{"formula": "tetragonal Y2Pt4CuAl3", "sg": "P-4m2", "xc": "r²SCAN", "states at the Fermi level [per eV per atom]": 0.42}
{"formula": "KLaTc2O6", "sg": "R32", "xc": "r²SCAN", "formation energy [eV/atom]": -2.29}